Calculated properties

hybrid DFT (HSE06) gives BaSr2NiS3O in C2/c a unit-cell volume of 795.4 Å³ and a number of formula units Z of 4.
PET-OMat-S+D3(BJ) (machine-learned potential) predicts that B2 CsBr has a unit-cell volume (Z = 1) of 79.98 Å³.
r²SCAN+U gives Zn4Cr3O13 in P-43m a unit-cell volume of 521.0 Å³, a number of atoms in the cell of 20 and a volume per atom of 26.05 Å³.
PET-MAD-S 1.6 (machine-learned potential) gives Ga4AlPSb4 in R3m a unit-cell volume (hexagonal axes) of 818.1 Å³ and a number of formula units Z of 3.
PET-OMat-S (machine-learned potential) gives TaPt2 in Immm a unit-cell volume of 96.45 Å³ and a number of formula units Z of 2.
hybrid DFT (HSE06) gives LaTaO4 in Cmc21 a unit-cell volume of 328.6 Å³ and a number of atoms in the cell of 24.
DFT (r2SCAN) gives PrNbO4 in C2/c a unit-cell volume of 329.3 Å³ and a number of atoms in the cell of 24.
r²SCAN+D3(BJ) gives LaYO2I2 in Imma a unit-cell volume (Z = 4) of 604.4 Å³ and a volume per atom of 25.18 Å³.
vdW-DF-cx gives ordered GeS0.5Se0.5Te in P3m1 a unit-cell volume (6 atoms) of 148.1 Å³ and a volume per atom of 24.69 Å³.
MACE-MPA-0 (machine-learned potential) predicts that Mn3Co2Ni7 in Pmmm has a unit-cell volume of 137.1 Å³ and a number of formula units Z of 1.
MACE-MPA-0 (machine-learned potential) predicts that ordered Cs1.5Na1.5Sb in P3m1 has a unit-cell volume (8 atoms) of 366.9 Å³.
DFT (r2SCAN) gives Zn2Ga2Te5 in Imm2 a unit-cell volume (Z = 2) of 552.2 Å³ and a volume per atom of 30.68 Å³.